Simulation summary

[PBEsol] zinc-blende GaAs, under uniaxial strain of -1.5% in the [001] direction: hole eff. mass (directional harmonic avg.) = 0.056 mₑ, strain energy = 1.239 meV atom⁻¹, σ_uniaxial (tensile > 0) = -1.126 GPa; vs experimental value: unstrained GaAs (zincblende, F-43m): hole mass 0.47 m_e (300 K)